Simulation summary

Task: estimate the r²SCAN result for ThRhH$_6$ in F-43m.
Answer: unit-cell volume (Z = 4) 340.8 Å³

Q: What does PBEsol give for WRu$_5$Al$_4$ in P4/mmm?
A: The unit-cell volume is 135.2 Å³ and the number of formula units Z is 1.

Q: What does r²SCAN give for Au5Si3 in P4/mmm?
A: The unit-cell volume (Z = 1) is 137.0 Å³.

Q: What does PET-MAD-S 1.6 (machine-learned potential) give for K$_2$CdZnSb$_2$ in P-6m2?
A: The unit-cell volume is 196.7 Å³ and the number of formula units Z is 1.

Task: estimate the r²SCAN+rVV10 result for Na$_2$PbCl$_6$ in P312.
Answer: unit-cell volume 236.6 Å³, number of formula units Z 1 and volume per atom 26.29 Å³

Task: estimate the PBEsol result for Sm$_2$Tc$_3$Ga in P6$_3$/mmc.
Answer: unit-cell volume (12 atoms) 219.7 Å³

Task: estimate the r²SCAN result for Ti$_5$Pb in P2/m.
Answer: unit-cell volume 109.3 Å³, number of atoms in the cell 6 and volume per atom 18.21 Å³

Task: estimate the r²SCAN result for LaSc2Cu6 in P6/mmm.
Answer: unit-cell volume (9 atoms) 153.5 Å³

Task: estimate the PBEsol result for MgNbRuNi in F-43m.
Answer: unit-cell volume (16 atoms) 230.0 Å³ and volume per atom 14.38 Å³

Task: estimate the rSCAN result for zinc-blende AlP in F-43m.
Answer: unit-cell volume 163.9 Å³, number of formula units Z 4 and volume per atom 20.49 Å³

Q: What does r²SCAN+rVV10 give for CsGaS$_3$ in P2$_1$/c?
A: The unit-cell volume (Z = 4) is 565.0 Å³.

Q: What does AM05 give for Y$_4$Au$_3$Cd in P4/mmm?
A: The unit-cell volume (8 atoms) is 184.6 Å³ and the volume per atom is 23.07 Å³.

Task: estimate the PBE+U result for Ba$_2$VRuO$_6$ in Fmmm.
Answer: unit-cell volume (Z = 4) 518.0 Å³

Q: What does r²SCAN+rVV10 give for Rb$_2$Sb$_4$S$_7$ in P2$_1$/c?
A: The unit-cell volume (Z = 2) is 731.9 Å³ and the volume per atom is 28.15 Å³.

Q: What does r²SCAN give for Ti$_3$Nb$_2$Ga$_3$ in P6$_3$/mcm?
A: The unit-cell volume (Z = 2) is 270.6 Å³.

Q: What does r²SCAN+D4 give for Sr$_3$AlPO$_3$ in P6$_3$/mmc?
A: The unit-cell volume (16 atoms) is 342.8 Å³.

Q: What does r²SCAN+rVV10 give for Th3Tl5 in Cmcm?
A: The unit-cell volume is 896.3 Å³, the number of formula units Z is 4 and the volume per atom is 28.01 Å³.

Task: estimate the PBEsol result for BaHgAsF in P4/nmm.
Answer: unit-cell volume 182.0 Å³ and number of formula units Z 2

Q: What does r²SCAN+U give for BaMn$_6$O$_{12}$ in C2/m?
A: The unit-cell volume is 846.6 Å³ and the number of atoms in the cell is 76.

Task: estimate the r²SCAN+rVV10 result for BaBi$_2$ in P2$_1$/m.
Answer: unit-cell volume 224.3 Å³ and number of atoms in the cell 6

Task: estimate the r²SCAN result for Ba$_2$AlNbO$_6$ in Fm-3m.
Answer: unit-cell volume 507.6 Å³ and number of formula units Z 4

Task: estimate the PW91 result for NaLaTi2O6 in P4/mmm.
Answer: unit-cell volume (Z = 1) 119.6 Å³

Q: What does r²SCAN give for Sc$_5$ZrPd$_6$ in Immm?
A: The unit-cell volume (Z = 2) is 433.4 Å³ and the volume per atom is 18.06 Å³.

Q: What does r²SCAN give for Li$_2$CuSiP in Amm2?
A: The unit-cell volume (Z = 2) is 157.6 Å³.